Computed values

r²SCAN+rVV10 gives tetragonal Bi1 Ca2 La1 N1 (P4/mmm) an absolute value of eQV_zz/h at the lanthanum nucleus of 160 MHz, a highest NQR transition frequency for La of 34.3 MHz, a Bi-site Vzz of 13.8 ×10²¹ V/m², an EFG asymmetry parameter η at the Bi site of 0.00, an absolute value of eQV_zz/h at the bismuth nucleus of 141 MHz and a highest NQR transition frequency for Bi of 23.5 MHz.
r²SCAN+rVV10 predicts that KNp2Se6 (Immm) has a modulus of the Np atomic spin moment with SO coupling of 3.27 Bohr magnetons and a net spin magnetisation including spin-orbit coupling of 6.75 μB per formula unit.
r²SCAN+rVV10 with HSE06 band edges gives an orthorhombic BiVO4(001)/PtS(110) stack a valence band step from PtS to BiVO4 of -1.94 eV.
HSE06 gives triclinic Ba1 Ga2 Ge1 S6 (P1) a net spin moment of 0.0 μ_B/atom.
HSE06 + spin-orbit coupling gives stannite-type Cu2ZnSiTe4 a Seebeck coefficient at zero doping and T = 600 K of -201 μV/K and a Seebeck coefficient at zero doping and T = 900 K of -136 μV/K.
HSE06 + spin-orbit coupling gives holes in monoclinic As1 Sb1 Sn1 Zn1 (Cc) a S at carrier concentration 1e+18 cm⁻³ and T = 300 K of 322 μV/K, a S at carrier concentration 1e+19 cm⁻³ and T = 300 K of 156 μV/K and a S at carrier concentration 1e+20 cm⁻³ and T = 300 K of 69 μV/K.
r2SCAN gives tetragonal Co1 Rh1 Sc1 Ti1 (P4mm) a 3d-projected electron count per Sc site in the occupied bands of 1.9, a centroid of the occupied Sc 3d PDOS (EF = 0) of -2.36 eV, a 3d-projected electron count per Ti site in the occupied bands of 2.8, a centroid of the occupied Ti 3d PDOS (EF = 0) of -2.55 eV, a 3d-projected electron count per Co site in the occupied bands of 7.8 and a centroid of the occupied Co 3d PDOS (EF = 0) of -2.43 eV.
r2SCAN predicts that tetragonal Mo1 Rh1 V1 (P4/nmm) (remark: metallic, and in good metals electrons carry most of the heat) has a Pugh's ratio B/G of 2.63, a longitudinal speed of sound of 6.07 km s⁻¹, a transverse elastic wave velocity vt of 3.05 km s⁻¹, a vm of 3.42 km s⁻¹, a θ_Debye of 419 K and a theoretical minimum κL of 1.1 W/(m K).
r²SCAN+rVV10 gives hexagonal ordered Mg0.8Cd0.2S (10-10) (P63/mmc) a surface energy of 0.9 J/m^2.
HISS predicts that Ga replacing In in tetragonal Cu1 In1 Sn2 (P4/mmm) (with 25% gallium) (remark: doubtful: the k-mesh, or the interpolation on it, may be too coarse) has an average DOS within approximately ±0.4 eV of the Fermi level of 0.336 states/eV per atom.
r²SCAN+rVV10 gives the (100) surface of BeSiS3 (P42/mnm) a surface energy of 0.5 J/m^2.
r2SCAN predicts that hexagonal Ga1 Ni2 Ti1 (P63/mmc) has an interband imaginary permittivity ε″ at 0.5 eV of 17, an interband imaginary permittivity ε″ at 0.75 eV of 20, an interband imaginary permittivity ε″ at 1 eV of 32, an interband imaginary permittivity ε″ at 1.25 eV of 17, an interband imaginary permittivity ε″ at 1.5 eV of 16 and an interband imaginary permittivity ε″ at 2 eV of 29.
PBEsol predicts that SnHg2Zn3S6 (C2) has a mass per unit volume of 6.794 g/cc, a mean nearest-neighbour distance of 2.539 angstrom, a unit-cell parameter a of 6.487 angstrom, a length of lattice vector b of 11.22 angstrom, a c of 6.468 angstrom and an angle β between the conventional lattice vectors a and c of 109.4 °.
r2SCAN gives tetragonal Au4 Pd1 Sc5 (P4/mmm) an optical reflectivity R at 450 nm of 25 %, an optical reflectivity R at 550 nm of 30 %, an optical reflectivity R at 633 nm of 52 % and an optical reflectivity R at 650 nm of 55 %.
r2SCAN predicts that cubic ordered Ga0.25Al0.75P (P-43m) has a shear modulus of elasticity of 52.9 GPa, a Young's modulus of elasticity of 133 GPa, a Poisson ratio (ν) of 0.25, a mass per unit volume of 2.78 g/cc, a bulk modulus under hydrostatic loading of 89.6 GPa and a universal anisotropy index A^U of 0.49.
DD-RSH-CAM predicts that F vacancy in BaTe2F10 (C2/c) (site 8f at 0.17 0.1 0.46) (remark: further charges may be stable) has a transition level ε(1+/1−) measured from the VBM of 5.53 eV and a transition level ε(1+/1−) measured down from the CBM of 3.54 eV.